{"formula": "Co₂In₃La₇", "sg": "Cmmm", "xc": "r²SCAN", "reflectance (450 nm) [%]": 54, "reflectance (550 nm) [%]": 54, "reflectance (633 nm) [%]": 54, "reflectance (650 nm) [%]": 55}
{"formula": "Ni2ZnSi", "sg": "P4/mmm", "xc": "r²SCAN", "reflectance (450 nm) [%]": 45, "reflectance (550 nm) [%]": 42, "reflectance (633 nm) [%]": 50, "reflectance (650 nm) [%]": 53}
{"formula": "AlFePt₂", "sg": "Pmmn", "xc": "r²SCAN", "reflectance (450 nm) [%]": 52, "reflectance (550 nm) [%]": 56, "reflectance (633 nm) [%]": 58, "reflectance (650 nm) [%]": 58}
{"formula": "Au3Zn2", "sg": "Fdd2", "xc": "r²SCAN", "reflectance (450 nm) [%]": 69, "reflectance (550 nm) [%]": 70, "reflectance (633 nm) [%]": 68, "reflectance (650 nm) [%]": 69}
{"formula": "Mg₄RhY", "sg": "Pmma", "xc": "r²SCAN", "reflectance (450 nm) [%]": 54, "reflectance (550 nm) [%]": 61, "reflectance (633 nm) [%]": 63, "reflectance (650 nm) [%]": 64}
{"formula": "Co₆FeGa", "sg": "P6̄m2", "xc": "r²SCAN", "reflectance (450 nm) [%]": 65, "reflectance (550 nm) [%]": 63, "reflectance (633 nm) [%]": 63, "reflectance (650 nm) [%]": 64}
{"formula": "Al₃Hf₂", "sg": "Fdd2", "xc": "r²SCAN", "reflectance (450 nm) [%]": 48, "reflectance (550 nm) [%]": 51, "reflectance (633 nm) [%]": 53, "reflectance (650 nm) [%]": 53}
{"formula": "GeLaPt₂Sb", "sg": "P2₁/m", "xc": "r²SCAN", "reflectance (450 nm) [%]": 45, "reflectance (550 nm) [%]": 43, "reflectance (633 nm) [%]": 46, "reflectance (650 nm) [%]": 46}